{"formula": "Li3Pm2ErSe6", "sg": "C2/m", "xc": "r2SCAN", "unit cell volume [Å³]": 574.8, "number of formula units Z": 2}